DFT results

Task: estimate the DD-r2SCANH with spin-orbit coupling result for strontium hydroxide (Pnma).
Answer: excess of the least direct gap over the band gap by DD-r2SCANH 0.16 eV

Task: estimate the DD-r2SCANH result for BeMgO₂ (P3₁21).
Answer: excess of the least direct gap over the band gap by DD-r2SCANH 0.00 eV

Task: estimate the DD-r2SCANH result for AlNaS₂ (R3̄m).
Answer: excess of the least direct gap over the band gap by DD-r2SCANH 0.55 eV

Q: What does DD-r2SCANH with spin-orbit coupling give for AlZnYC₂ (P3m1)?
A: The excess of the least direct gap over the band gap by DD-r2SCANH is 1.14 eV.

Task: estimate the DD-r2SCANH result for AlNa₃P₂ (Ibam).
Answer: excess of the least direct gap over the band gap by DD-r2SCANH 0.26 eV

Task: estimate the DD-r2SCANH with spin-orbit coupling result for Ag₂BaSiS₄ (I222).
Answer: excess of the least direct gap over the band gap by DD-r2SCANH 0.27 eV

Task: estimate the DD-r2SCANH result for Na₇O₂Cl₃ (I4/mmm).
Answer: excess of the least direct gap over the band gap by DD-r2SCANH 0.00 eV

Q: What does DD-r2SCANH give for α-alumina (R3̄c)?
A: The excess of the least direct gap over the band gap by DD-r2SCANH is 0.00 eV.

Q: What does DD-r2SCANH with spin-orbit coupling give for RbHTe (R3m)?
A: The excess of the least direct gap over the band gap by DD-r2SCANH is 0.00 eV.

Task: estimate the DD-r2SCANH with spin-orbit coupling result for TiRaO₃ (Cmcm).
Answer: excess of the least direct gap over the band gap by DD-r2SCANH 0.38 eV

Task: estimate the DD-r2SCANH with spin-orbit coupling result for InSe (Pnnm).
Answer: excess of the least direct gap over the band gap by DD-r2SCANH 0.65 eV

Task: estimate the DD-r2SCANH with spin-orbit coupling result for Cr₂TlRbO₈ (C2/m).
Answer: excess of the least direct gap over the band gap by DD-r2SCANH 0.22 eV

Q: What does DD-r2SCANH with spin-orbit coupling give for RbTeO₃ (R3m)?
A: The excess of the least direct gap over the band gap by DD-r2SCANH is 0.84 eV.

Task: estimate the DD-r2SCANH with spin-orbit coupling result for TaMg₄Li₃O₈ (Cm).
Answer: excess of the least direct gap over the band gap by DD-r2SCANH 0.00 eV

Task: estimate the DD-r2SCANH with spin-orbit coupling result for rubidium calcium chloride (R3̄).
Answer: excess of the least direct gap over the band gap by DD-r2SCANH 0.00 eV

Task: estimate the DD-r2SCANH with spin-orbit coupling result for ScMgCu₃Se₄ (P4̄3m).
Answer: excess of the least direct gap over the band gap by DD-r2SCANH 0.00 eV

Q: What does DD-r2SCANH give for AlLiSiO₄ (Pc)?
A: The excess of the least direct gap over the band gap by DD-r2SCANH is 0.10 eV.

Q: What does DD-r2SCANH with spin-orbit coupling give for double perovskite YLiRb₂Br₆?
A: The excess of the least direct gap over the band gap by DD-r2SCANH is 0.00 eV.

Q: What does DD-r2SCANH give for Al₂CaSiO₆ (P2₁/c)?
A: The excess of the least direct gap over the band gap by DD-r2SCANH is 0.00 eV.

Task: estimate the DD-r2SCANH with spin-orbit coupling result for Rb₂SiBrF₅ (I4mm).
Answer: excess of the least direct gap over the band gap by DD-r2SCANH 0.00 eV

Task: estimate the DD-r2SCANH with spin-orbit coupling result for K2AgNbO4 (Amm2).
Answer: excess of the least direct gap over the band gap by DD-r2SCANH 0.36 eV

Q: What does DD-r2SCANH with spin-orbit coupling give for CsBaScBr6 (P21)?
A: The excess of the least direct gap over the band gap by DD-r2SCANH is 0.00 eV.

Task: estimate the DD-r2SCANH with spin-orbit coupling result for Sr₂ClF₃ (P3̄m1).
Answer: excess of the least direct gap over the band gap by DD-r2SCANH 0.00 eV

Task: estimate the DD-r2SCANH with spin-orbit coupling result for AlSeCl (P2₁/m).
Answer: excess of the least direct gap over the band gap by DD-r2SCANH 0.00 eV

Task: estimate the DD-r2SCANH result for sodium metasilicate (Cmc2₁).
Answer: excess of the least direct gap over the band gap by DD-r2SCANH 0.31 eV

Q: What does DD-r2SCANH with spin-orbit coupling give for lithium antimonate (Pnna)?
A: The excess of the least direct gap over the band gap by DD-r2SCANH is 0.00 eV.

Task: estimate the DD-r2SCANH with spin-orbit coupling result for La₂BaO₂F₄ (P4/nmm).
Answer: excess of the least direct gap over the band gap by DD-r2SCANH 0.22 eV

Task: estimate the DD-r2SCANH result for calcium metavanadate (C2/m).
Answer: excess of the least direct gap over the band gap by DD-r2SCANH 0.00 eV

Task: estimate the DD-r2SCANH with spin-orbit coupling result for ZrCeBa₂O₆ (C2/m).
Answer: excess of the least direct gap over the band gap by DD-r2SCANH 0.02 eV

Task: estimate the DD-r2SCANH with spin-orbit coupling result for Tl2MoO4 (C2).
Answer: excess of the least direct gap over the band gap by DD-r2SCANH 0.22 eV

Task: estimate the DD-r2SCANH with spin-orbit coupling result for NaGeBr₃ (R3̄).
Answer: excess of the least direct gap over the band gap by DD-r2SCANH 0.00 eV

Task: estimate the DD-r2SCANH with spin-orbit coupling result for Sn₂Cs₂Se₂S₃ (P4̄3m).
Answer: excess of the least direct gap over the band gap by DD-r2SCANH 0.00 eV